| crystal | space group | theory | nearest neighbours (Se–O) [Å] | nearest neighbours (Si–O) [Å] | nearest neighbours (Ag–O) [Å] |
|---|---|---|---|---|---|
| tetragonal Ag6SiO8Se | I4_1/amd, #141 | r²SCAN | 1.65 | 1.65 | 2.20 |